Computed values

BiSe₃Tl₃ (space group R3m, No. 160) / PET-OMAD-S (machine-learned potential) / unit cell volume (hexagonal axes, Z = 3): 615.1 Å³ / volume per atom: 29.29 Å³
Rb₂Te₃ (space group Pnma, No. 62) / r2SCAN+rVV10 / unit cell volume: 803.0 Å³ / number of atoms in the cell: 20
C₂CuK (space group C2/m, No. 12) / r2SCAN+D4 / unit cell volume: 175.5 Å³ / number of atoms in the cell: 8
AgBaSn₃ (space group I4mm, No. 107) / r²SCAN / unit cell volume: 290.5 Å³ / number of atoms in the cell: 10
Ag3InBr2F6 (space group C2/m) / r²SCAN / unit cell volume: 427.2 Å³ / number of formula units Z: 2
HfO₆TaTl (space group P4₂nm, No. 102) / r²SCAN / unit cell volume (Z = 2): 231.8 Å³
NbNi₂Si₃ (space group Cm, No. 8) / MACE-MPA-0 (machine-learned potential) / unit cell volume: 171.3 Å³ / number of atoms in the cell: 12
Cl₂Co₂O₄Sr₃ (space group I4/mmm, No. 139) / r2SCAN+U / unit cell volume (22 atoms): 360.1 Å³ / volume per atom: 16.37 Å³
Ti3AgAu2Al3 (space group Cmcm) / r²SCAN / unit cell volume (Z = 4): 591.8 Å³
Co₂Fe₃Pt (space group P2/m, No. 10) / EAM (force field) / unit cell volume (12 atoms): 138.1 Å³
gallium monophosphide (space group P-6m2, No. 187) / r²SCAN / unit cell volume (Z = 1): 34.75 Å³
AlGa₂P₃ (space group Cm, No. 8) / GFN1-xTB (tight binding) / unit cell volume: 530.6 Å³ / number of formula units Z: 4 / volume per atom: 22.11 Å³
WTeSe (space group P21/m) / r2SCAN+rVV10 / unit cell volume: 143.5 Å³ / number of formula units Z: 2
B₄Mo₂Ti (space group Immm, No. 71) / r²SCAN / unit cell volume (14 atoms): 133.1 Å³ / volume per atom: 9.510 Å³
Bi₄GeSnTe₈ (space group C2/m, No. 12) / DFT-LDA / unit cell volume: 887.5 Å³ / number of formula units Z: 2
cubic rubidium hexaiodoplatinate(IV) / GGA-PBE / unit cell volume (Z = 4): 1540 Å³ / volume per atom: 42.78 Å³
delafossite silver aluminium oxide (space group R-3m, No. 166) / GGA-PBE / unit cell volume (hexagonal axes): 136.5 Å³ / number of atoms in the cell: 12 / volume per atom: 11.37 Å³
ScCu2GaO4 (space group P-3m1) / PET-OMat-S+D3(BJ) (machine-learned potential) / unit cell volume (8 atoms): 95.64 Å³
TiGeO4 (space group P21/c) / SevenNet-0 (machine-learned potential) / unit cell volume: 122.9 Å³ / number of formula units Z: 2
MgS₆Zn₅ (space group Cm, No. 8) / r²SCAN / unit cell volume: 482.1 Å³ / number of formula units Z: 2 / volume per atom: 20.09 Å³
trigermanium tetranitride (space group I-43d, No. 220) / rev-vdW-DF2 / unit cell volume (28 atoms): 327.6 Å³
AgBaCoH6 (space group F-43m) / HSE / unit cell volume (Z = 4): 402.6 Å³
O₄Pb₂Ti (space group P4₂/mbc, No. 135) / r²SCAN / unit cell volume: 455.0 Å³ / number of atoms in the cell: 28
diamond-structure elemental lead (space group Fd-3m, No. 227) / HSE / unit cell volume (8 atoms): 333.9 Å³
tetraindium tritelluride (space group R-3m, No. 166) / GGA-PBEsol / unit cell volume (hexagonal axes, Z = 3): 619.6 Å³ / volume per atom: 29.51 Å³
Mg₂Pd₄ScY (space group R-3m, No. 166) / r²SCAN / unit cell volume (hexagonal axes): 430.3 Å³ / number of formula units Z: 3
Pt3Ge5 (space group Pm) / r²SCAN / unit cell volume: 710.8 Å³ / number of formula units Z: 5
BiCa₃O₆ (space group R-3, No. 148) / r²SCAN / unit cell volume (hexagonal axes): 909.6 Å³ / number of atoms in the cell: 60
O₆PbPtTe (space group P-31c, No. 163) / r²SCAN / unit cell volume (Z = 2): 259.2 Å³ / volume per atom: 14.40 Å³
Na₃O₁₂SrTa₄ (space group Amm2, No. 38) / r²SCAN / unit cell volume: 487.2 Å³ / number of atoms in the cell: 40
CuGaRh₂ (space group Fm-3m, No. 225) / TM / unit cell volume: 208.6 Å³ / number of atoms in the cell: 16
indium gallium zinc oxide (space group R3m, No. 160) / MACE-MPA-0+D3(BJ) (machine-learned potential) / unit cell volume (hexagonal axes): 251.7 Å³ / number of formula units Z: 3 / volume per atom: 11.98 Å³